We ran DFT-PBEsol on RuPSe [P21/c] and found that its volume of the unit cell is 192.5 Å³, its number of formula units Z is 4 and its volume per atom is 16.04 Å³.
When AgTlTe2 [P4/nmm] is calculated with r²SCAN+rVV10, the volume of the unit cell is 235.0 Å³ and the number of atoms in the cell is 8.
When K3GeClF6 [P4/mbm] is calculated with DFT-r2SCAN, the volume of the unit cell (22 atoms) is 384.3 Å³ and the volume per atom is 17.47 Å³.
When BiNaS2 [R-3m] is calculated with r²SCAN+rVV10, the volume of the unit cell (hexagonal axes, 12 atoms) is 280.7 Å³.
When simple cubic Ge [Pm-3m] is calculated with DFT-r2SCAN, the volume of the unit cell (1 atom) is 19.21 Å³.
We ran DFT-PBEsol on HfSi3C2Ge2 [Amm2] and found that its volume of the unit cell (16 atoms) is 258.3 Å³ and its volume per atom is 16.14 Å³.
We ran DFT-r2SCAN on Cu5PtPd2 [I4/mmm] and found that its volume of the unit cell is 206.1 Å³, its number of formula units Z is 2 and its volume per atom is 12.88 Å³.
When Ti2HfC3 [Immm] is calculated with DFT-r2SCAN, the volume of the unit cell (Z = 2) is 131.6 Å³ and the volume per atom is 10.97 Å³.